Cs3SrAg2(SCN)7 (I-42m, tetragonal) was studied in DFT (r2SCAN), where its me* in the ab plane equals 1.5 m_0 and its effective mass of electrons along the crystallographic c axis equals 15 m_0.